Task: estimate the r2SCAN+rVV10 result for Sr5O4 (R-3m).
Answer: magnetic moment 0.00 μB per formula unit

Q: What does r2SCAN give for CaHgTi2O6 (I-42m)?
A: The magnetic moment is 0.00 μB per formula unit.